OPYZn (space group #166) by r²SCAN+rVV10 -> volume of the unit cell (hexagonal axes, Z = 6) 390.2 Å³
zirconium tungsten titanium silicide ZrWTi2Si4 (space group #6) by PET-OMAD-S (machine-learned potential) -> conventional cell volume 119.9 Å³, number of atoms in the cell 8
bismuth niobium selenide BiNbSe4 (space group #194) by r²SCAN+rVV10 -> unit cell volume 304.8 Å³, number of atoms in the cell 12, volume per atom 25.40 Å³
ruthenium cobalt silicide RuCoSi4 (space group #166) by DFT (PBEsol) -> cell volume (hexagonal axes) 490.0 Å³, number of atoms in the cell 36
BrPRb4 (space group #187) by PBE+D3(BJ) -> unit cell volume (Z = 1) 222.5 Å³, volume per atom 37.08 Å³
epsilon-cobalt monosilicide by SevenNet-0 (machine-learned potential) -> unit-cell volume (Z = 4) 87.16 Å³
potassium sodium oxide KNa5O3 (space group #129) by DFT (r2SCAN) -> cell volume 262.8 Å³, number of formula units Z 2
LaCoSi2 (space group Cmcm) by DFT (r2SCAN) -> cell volume 287.5 Å³, number of atoms in the cell 16
MgZrSe3 (space group P21/m) by r²SCAN+rVV10 -> unit cell volume (Z = 2) 240.6 Å³
silver cesium gallium fluoride AgCs2GaF6 (space group #164) by PET-MAD-S 1.6 (machine-learned potential) -> unit cell volume (10 atoms) 201.5 Å³
strontium oxide (SrO) (space group #194) by DFT (r2SCAN) -> volume of the conventional unit cell 81.24 Å³, number of atoms in the cell 4
silver mercury uranium sulfide Ag2Hg3US6 (space group #12) by r²SCAN+rVV10 -> cell volume 555.4 Å³, number of formula units Z 2